Calculated properties

harmonic phonons (r2SCAN+U, with PBEsol+U's Born charges) gives Cu5O2(AsO4)2 (space group P-1) an upper limit over lower limit of the lowest-frequency gap in the r2SCAN+U phonon spectrum (set to 1 without a gap) of 1.03, a zero-point vibrational energy (ZPVE) calculated with r2SCAN+U of 69.1 meV per atom, a vibrational entropy at 298 K (r2SCAN+U) of 350 J/(mol K) and a vibrational heat capacity C_v at 298 K from r2SCAN+U harmonic phonons of 318 J/(mol K).